{"formula": "Ti7Co6", "sg": "R-3m", "case": "(10-11) surface, 8.3 Å film", "xc": "vdW-DF-C09", "E_vac − E_F [eV]": 3.36}
{"formula": "LiCa2C3H", "sg": "No. 127", "case": "(110) face, outermost layer Ca, subsurface C", "xc": "r2SCAN", "E_vac − E_F [eV]": 3.31}
{"formula": "Li2Ti9N12", "sg": "No. 12", "case": "(001) face", "xc": "PBEsol", "E_vac − E_F [eV]": 2.72}
{"formula": "La21Fe8C12Bi7", "sg": "Fm-3m", "case": "(100) surface, ending in 2 C over 4 La", "xc": "r2SCAN", "E_vac − E_F [eV]": 2.73}
{"formula": "CaLa5In3", "sg": "P-62m", "case": "(0001) surface, ending in 2 La over La3In3", "xc": "r2SCAN", "E_vac − E_F [eV]": 2.34}
{"formula": "NiAs-type CrTe", "case": "(10-10) face, outermost layer Te, subsurface 2 Cr", "xc": "r2SCAN", "E_vac − E_F [eV]": 4.70}
{"formula": "Sc3SiN", "sg": "No. 63", "case": "(130) face", "xc": "r2SCAN", "E_vac − E_F [eV]": 3.46}
{"formula": "Ba6Pt2Au", "sg": "P-31m", "case": "(10-10) surface, 20.5 Å film", "xc": "HSE06", "E_vac − E_F [eV]": 2.27}